Calculated properties

| compound | symmetry | experiment | theory | linear birefringence | refractive index |
|---|---|---|---|---|---|
| 10H-SiC | P3m1 | SiC (phase not stated): size of the birefringence = 0.043 (visible); SiC (trigonal): refractive index = 2.654 (293 K) | r²SCAN, of the electrons alone, at long wavelengths | 0.043 | 2.571 |